- Ca2GeO4 (Fddd), Ga substituting for Ge, 1 in 6: r2SCAN net spin moment of the cell 1 μB, largest spin moment on one atom 0.178 μB
- AuK2Br2Cl2 (Cmmm, orthorhombic), -1.5% biaxial strain in the (001) plane: PBEsol lowest optical phonon at the zone centre (negative if imaginary) 49.51 cm⁻¹